First-principles data

## Ni2RhS4 in P-1
r²SCAN results
elastic stiffness constant C$_{45}$: -3.9 GPa
elastic stiffness constant C$_{46}$: 3.6 GPa
elastic stiffness constant C$_{56}$: -3.3 GPa

## NbVAu in P$\bar{1}$
r²SCAN results
elastic stiffness constant C$_{44}$: 65.2 GPa
elastic stiffness constant C$_{55}$: 48.2 GPa
elastic stiffness constant C$_{66}$: 29.8 GPa
elastic stiffness constant C$_{14}$: -1.7 GPa
elastic stiffness constant C$_{15}$: 4.6 GPa
elastic stiffness constant C$_{16}$: 10.0 GPa

## C13H11CoNO6 in P-1
r2SCAN+rVV10 results
elastic stiffness constant C$_{11}$: 26.2 GPa
elastic stiffness constant C$_{12}$: 24.4 GPa
elastic stiffness constant C$_{13}$: 23.2 GPa
elastic stiffness constant C$_{22}$: 102 GPa
elastic stiffness constant C$_{23}$: 40.0 GPa
elastic stiffness constant C$_{33}$: 75.5 GPa

## Mg$_{2}$Ag$_{5}$Al$_{3}$ in C2/m
r²SCAN results
elastic stiffness constant C$_{44}$: 49.8 GPa
elastic stiffness constant C$_{55}$: 35.5 GPa
elastic stiffness constant C$_{66}$: 25.9 GPa
elastic stiffness constant C$_{15}$: 5.8 GPa
elastic stiffness constant C$_{25}$: 7.4 GPa
elastic stiffness constant C$_{35}$: -7.3 GPa

## IO$_{3}$ in P$\bar{1}$
r2SCAN+rVV10 results
elastic stiffness constant C$_{45}$: 2.8 GPa
elastic stiffness constant C$_{46}$: -3.0 GPa
elastic stiffness constant C$_{56}$: 2.5 GPa

## Ag$_{4}$HgCl$_{7}$ in P$\bar{1}$
r2SCAN+rVV10 results
elastic stiffness constant C$_{44}$: 12.4 GPa
elastic stiffness constant C$_{55}$: 7.3 GPa
elastic stiffness constant C$_{66}$: 8.3 GPa
elastic stiffness constant C$_{14}$: -2.2 GPa
elastic stiffness constant C$_{15}$: 0.7 GPa
elastic stiffness constant C$_{16}$: 2.2 GPa

## SrMnF$_{5}$ in C2/c
r2SCAN+U results
elastic stiffness constant C$_{46}$: -9.9 GPa

## Ba$_{3}$AgIn in Cmcm
r2SCAN+rVV10 results
elastic stiffness constant C$_{44}$: 9.7 GPa
elastic stiffness constant C$_{55}$: 7.2 GPa
elastic stiffness constant C$_{66}$: 9.1 GPa

## ZnP4O11 in P-1
r²SCAN results
elastic stiffness constant C$_{45}$: -0.3 GPa
elastic stiffness constant C$_{46}$: 0.1 GPa
elastic stiffness constant C$_{56}$: 1.6 GPa

## Sr2NH in R-3m
r²SCAN results
elastic stiffness constant C$_{11}$: 108 GPa
elastic stiffness constant C$_{12}$: 26.2 GPa
elastic stiffness constant C$_{13}$: 18.8 GPa
elastic stiffness constant C$_{33}$: 64.0 GPa
elastic stiffness constant C$_{44}$: 24.7 GPa
elastic stiffness constant C$_{14}$: -0.7 GPa

## Sc$_{2}$MgPd$_{4}$Zn in R$\bar{3}$m
r²SCAN results
elastic stiffness constant C$_{11}$: 174 GPa
elastic stiffness constant C$_{12}$: 102 GPa
elastic stiffness constant C$_{13}$: 89.6 GPa
elastic stiffness constant C$_{33}$: 186 GPa
elastic stiffness constant C$_{44}$: 21.6 GPa
elastic stiffness constant C$_{14}$: -16.1 GPa

## Sr$_{3}$LaNi$_{2}$O$_{8}$ in Amm2
r2SCAN+U results
elastic stiffness constant C$_{11}$: 234 GPa
elastic stiffness constant C$_{12}$: 86.5 GPa
elastic stiffness constant C$_{13}$: 78.1 GPa
elastic stiffness constant C$_{22}$: 234 GPa
elastic stiffness constant C$_{23}$: 78.1 GPa
elastic stiffness constant C$_{33}$: 253 GPa

## BaZn$_{2}$(BO$_{3}$)$_{2}$ in P$\bar{1}$
r²SCAN results
elastic stiffness constant C$_{44}$: 22.5 GPa
elastic stiffness constant C$_{55}$: 33.3 GPa
elastic stiffness constant C$_{66}$: 35.4 GPa
elastic stiffness constant C$_{14}$: -9.4 GPa
elastic stiffness constant C$_{15}$: 35.3 GPa
elastic stiffness constant C$_{16}$: 2.2 GPa

## SrCaZr$_{2}$O$_{6}$ in Cmmm
r²SCAN results
elastic stiffness constant C$_{11}$: 291 GPa
elastic stiffness constant C$_{12}$: 60.4 GPa
elastic stiffness constant C$_{13}$: 93.4 GPa
elastic stiffness constant C$_{22}$: 277 GPa
elastic stiffness constant C$_{23}$: 98.9 GPa
elastic stiffness constant C$_{33}$: 380 GPa

## C$_{12}$H$_{10}$N$_{4}$ in P2$_{1}$/c
r2SCAN+rVV10 results
elastic stiffness constant C$_{46}$: 1.5 GPa

## MnNiAs$_{2}$ in Pmn2$_{1}$
r²SCAN results
elastic stiffness constant C$_{11}$: 138 GPa
elastic stiffness constant C$_{12}$: 69.5 GPa
elastic stiffness constant C$_{22}$: 168 GPa
elastic stiffness constant C$_{23}$: 77.8 GPa

## Sr$_{2}$Ag$_{3}$In$_{2}$ in Cmcm
r²SCAN results
elastic stiffness constant C$_{11}$: 71.8 GPa
elastic stiffness constant C$_{12}$: 27.8 GPa
elastic stiffness constant C$_{13}$: 39.8 GPa
elastic stiffness constant C$_{22}$: 85.7 GPa
elastic stiffness constant C$_{23}$: 33.0 GPa
elastic stiffness constant C$_{33}$: 72.7 GPa

## Ba8PdO2 in C2/m
r2SCAN+rVV10 results
elastic stiffness constant C$_{44}$: 7.5 GPa
elastic stiffness constant C$_{55}$: 5.7 GPa
elastic stiffness constant C$_{66}$: 8.4 GPa
elastic stiffness constant C$_{15}$: -0.6 GPa
elastic stiffness constant C$_{25}$: -0.4 GPa
elastic stiffness constant C$_{35}$: 2.0 GPa

## Pd$_{8}$Zn$_{2}$Al in C2/m
r²SCAN results
elastic stiffness constant C$_{46}$: 2.7 GPa

## C12H18NiO4 in P-1
r2SCAN+rVV10 results
elastic stiffness constant C$_{44}$: 7.0 GPa
elastic stiffness constant C$_{55}$: 20.2 GPa
elastic stiffness constant C$_{66}$: 12.0 GPa
elastic stiffness constant C$_{14}$: 1.4 GPa
elastic stiffness constant C$_{15}$: 10.4 GPa
elastic stiffness constant C$_{16}$: -0.1 GPa

## SrRhGe$_{3}$ in I4mm
r²SCAN results
elastic stiffness constant C$_{11}$: 143 GPa
elastic stiffness constant C$_{12}$: 55.6 GPa
elastic stiffness constant C$_{13}$: 64.5 GPa
elastic stiffness constant C$_{33}$: 155 GPa
elastic stiffness constant C$_{44}$: 39.8 GPa
elastic stiffness constant C$_{66}$: 40.2 GPa

## Ca$_{8}$IrIn$_{2}$ in C2/m
r²SCAN results
elastic stiffness constant C$_{46}$: 4.4 GPa

## weberite-type Ag$_{2}$NiCrF$_{7}$ in Imma
r2SCAN+U results
elastic stiffness constant C$_{44}$: 31.9 GPa
elastic stiffness constant C$_{55}$: 27.1 GPa
elastic stiffness constant C$_{66}$: 35.5 GPa

## C34H28Cl4Cu2N2O8 in P-1
r2SCAN+rVV10 results
elastic stiffness constant C$_{44}$: 3.6 GPa
elastic stiffness constant C$_{55}$: 3.2 GPa
elastic stiffness constant C$_{66}$: 5.9 GPa
elastic stiffness constant C$_{14}$: -0.6 GPa
elastic stiffness constant C$_{15}$: -1.4 GPa
elastic stiffness constant C$_{16}$: 0.1 GPa